- Al6C3N2 [R-3m]: DFT (r2SCAN) unit-cell volume (hexagonal axes) 369.6 Å³, number of atoms in the cell 33, volume per atom 11.20 Å³
- CsBaBr3 [Pnma]: r2SCAN+rVV10 unit-cell volume (Z = 4) 784.4 Å³, volume per atom 39.22 Å³
- Sr8S2TeSe5 [Immm]: DFT (r2SCAN) unit-cell volume 988.5 Å³, number of formula units Z 2, volume per atom 30.89 Å³
- TiGeO4 [Cmmm]: DFT (PBEsol) unit-cell volume 119.1 Å³, number of formula units Z 2, volume per atom 9.927 Å³
- Sr2Pt2Cu [Immm]: DFT (r2SCAN) unit-cell volume 227.1 Å³, number of formula units Z 2, volume per atom 22.71 Å³
- CePt5Sb [R-3]: DFT (PBE) unit-cell volume (hexagonal axes) 790.9 Å³, number of formula units Z 6, volume per atom 18.83 Å³
- RbMg2Ta3O10 [P4/mmm]: hybrid DFT (HSE06) unit-cell volume 226.7 Å³, number of atoms in the cell 16
- In6Ga2Te7S [Amm2]: TPSS unit-cell volume 967.0 Å³, number of formula units Z 2, volume per atom 30.22 Å³